Computed values

| Crystal | Symmetry | Theory | Result |
|---|---|---|---|
| ordered Ta₀.₅Nb₀.₅STe | P6̄m2 | PBE+D3(BJ) | conventional cell volume (6 atoms) 126.1 Å³ |
| IrSiAs | Pmn2₁ | r2SCAN+rVV10 | unit cell volume 97.02 Å³; number of formula units Z 2; volume per atom 16.17 Å³ |